Simulation summary

* Mg5ZnSn (P4/mmm): DFT (r2SCAN) mean Bader charge (Mg) 1.39 e, mean Bader charge (Zn) -3.76 e, mean Bader charge (Sn) -3.17 e
* Nb3VSe8 (R-3m, #166): r2SCAN+rVV10 mean Bader charge (Nb) 1.64 e, mean Bader charge (V) 1.33 e, mean Bader charge (Se) -0.78 e
* K2Cu2Te5 (Cmcm, #63): r2SCAN+rVV10 mean Bader charge (K) 0.79 e, mean Bader charge (Cu) 0.20 e, mean Bader charge (Te) -0.40 e
* BaSrPd2 (Amm2): DFT (r2SCAN) mean Bader charge (Ba) 1.12 e, mean Bader charge (Sr) 1.31 e, mean Bader charge (Pd) -1.22 e
* Sr4CaAg2 (P21/m): DFT (r2SCAN) mean Bader charge (Sr) 1.01 e, mean Bader charge (Ca) 0.43 e, mean Bader charge (Ag) -2.24 e
* RhBiAs (P21/c): DFT (r2SCAN) mean Bader charge (Rh) -0.33 e, mean Bader charge (Bi) 0.44 e, mean Bader charge (As) -0.10 e
* ScHfZrCu (P4mm, #99): DFT (r2SCAN) mean Bader charge (Sc) 1.26 e, mean Bader charge (Hf) 0.59 e, mean Bader charge (Zr) -0.14 e, mean Bader charge (Cu) -1.53 e
* MgFeV(P2O7)2 (P1, #1): r2SCAN+U mean Bader charge (Mg) 1.78 e, mean Bader charge (Fe) 2.06 e, mean Bader charge (V) 2.07 e, mean Bader charge (P) 3.89 e, mean Bader charge (O) -1.53 e
* Rb3TlTh2S6 (C2/m): r2SCAN+rVV10 mean Bader charge (Rb) 0.81 e, mean Bader charge (Tl) 0.55 e, mean Bader charge (Th) 2.35 e, mean Bader charge (S) -1.28 e
* RbNaTa2O6 (P4/mmm, #123): DFT (r2SCAN) mean Bader charge (Rb) 0.82 e, mean Bader charge (Na) 0.91 e, mean Bader charge (Ta) 3.04 e, mean Bader charge (O) -1.30 e
* BaEuI4 (C2/c, #15): r2SCAN+rVV10 mean Bader charge (Ba) 1.52 e, mean Bader charge (Eu) 1.48 e, mean Bader charge (I) -0.75 e
* NiSb3(PO4)6 (R3): r2SCAN+U mean Bader charge (Ni) 1.82 e, mean Bader charge (Sb) 3.30 e, mean Bader charge (P) 3.91 e, mean Bader charge (O) -1.47 e
* CsRb2HfBr8 (P2/m, #10): r2SCAN+rVV10 mean Bader charge (Cs) 0.88 e, mean Bader charge (Rb) 0.84 e, mean Bader charge (Hf) 2.32 e, mean Bader charge (Br) -0.61 e
* Pd2VSe4 (C2/m, #12): DFT (r2SCAN) mean Bader charge (Pd) 0.24 e, mean Bader charge (V) 1.33 e, mean Bader charge (Se) -0.45 e
* RbLaSnS4 (P2_1/m, #11): r2SCAN+rVV10 mean Bader charge (Rb) 0.85 e, mean Bader charge (La) 1.96 e, mean Bader charge (Sn) 1.53 e, mean Bader charge (S) -1.08 e
* CaPd8Ga4 (I4/mmm, #139): DFT (r2SCAN) mean Bader charge (Ca) 1.44 e, mean Bader charge (Pd) -0.42 e, mean Bader charge (Ga) 0.48 e
* K2Li3F5 (Amm2): DFT (r2SCAN) mean Bader charge (K) 0.87 e, mean Bader charge (Li) 0.91 e, mean Bader charge (F) -0.90 e
* Ba2GdPaO6 (Fm-3m, #225): DFT (r2SCAN) mean Bader charge (Ba) 1.60 e, mean Bader charge (Gd) 2.12 e, mean Bader charge (Pa) 2.89 e, mean Bader charge (O) -1.37 e
* YTiRuSi2 (I-4m2, #119): DFT (r2SCAN) mean Bader charge (Y) 1.69 e, mean Bader charge (Ti) 1.33 e, mean Bader charge (Ru) -1.11 e, mean Bader charge (Si) -0.95 e
* Nb6AuAl (Pm-3, #200): DFT (r2SCAN) mean Bader charge (Nb) 0.33 e, mean Bader charge (Au) -1.82 e, mean Bader charge (Al) -0.15 e
* V2Ru3Pt (I4_1/amd, #141): DFT (r2SCAN) mean Bader charge (V) 1.14 e, mean Bader charge (Ru) -0.44 e, mean Bader charge (Pt) -0.96 e
* MgIn2IrO6 (R3, #146): DFT (r2SCAN) mean Bader charge (Mg) 1.76 e, mean Bader charge (In) 1.94 e, mean Bader charge (Ir) 1.76 e, mean Bader charge (O) -1.23 e
* gamma-Zn3(PO4)2 (P21/c): DFT (r2SCAN) mean Bader charge (Zn) 1.44 e, mean Bader charge (P) 3.88 e, mean Bader charge (O) -1.51 e
* PdPtAu14 (Amm2, #38): DFT (r2SCAN) mean Bader charge (Pd) 0.09 e, mean Bader charge (Pt) -0.14 e, mean Bader charge (Au) 0.00 e
* Ba3MnSb2O9 (P-3m1): r2SCAN+U mean Bader charge (Ba) 1.59 e, mean Bader charge (Mn) 1.60 e, mean Bader charge (Sb) 2.99 e, mean Bader charge (O) -1.37 e
* Fr3Au4 (Cmcm, #63): DFT (r2SCAN) mean Bader charge (Fr) 0.73 e, mean Bader charge (Au) -0.55 e
* Cs2Y2PaSe6 (C2/m, #12): r2SCAN+rVV10 mean Bader charge (Cs) 0.81 e, mean Bader charge (Y) 1.97 e, mean Bader charge (Pa) 2.12 e, mean Bader charge (Se) -1.28 e
* Cr3Ir7 (C2/m, #12): DFT (r2SCAN) mean Bader charge (Cr) 1.08 e, mean Bader charge (Ir) -0.46 e
* C14H8N2O4 (Pc): r2SCAN+rVV10 mean Bader charge (C) 0.24 e, mean Bader charge (H) 0.11 e, mean Bader charge (O) -0.85 e, mean Bader charge (N) -0.47 e
* Ti5Ir6Zn (Immm): DFT (r2SCAN) mean Bader charge (Ti) 1.57 e, mean Bader charge (Ir) -1.38 e, mean Bader charge (Zn) 0.44 e
* BaMnSe3 (C2/c): r2SCAN+rVV10 mean Bader charge (Ba) 1.50 e, mean Bader charge (Mn) 1.16 e, mean Bader charge (Se) -0.89 e
* strontium tetrafluoroborate (C2/m, #12): DFT (r2SCAN) mean Bader charge (Sr) 1.81 e, mean Bader charge (B) 2.52 e, mean Bader charge (F) -0.86 e